Computed values

HISS run on CuAl3As2Se2 in P-4m2, keeping the CuAl3As2Te2 lattice finished: calculated band gap = 1.97 eV